Na2MgZnF6 [P21/c] was studied in r2SCAN, where its quadrupole coupling size (Mg) equals 0.623 MHz, its highest NQR line (Mg) equals 0.167 MHz, its field gradient Vzz (Zn) equals 0.43 ×10²¹ V/m², its field gradient's asymmetry (Zn) equals 0.91, its quadrupole coupling size (Zn) equals 1.28 MHz and its highest NQR line (Zn) equals 0.343 MHz. Within r2SCAN, tetragonal Cu2AsSe4 [P-42m, No. 111] is found to have a calculated band gap of 0.00 eV.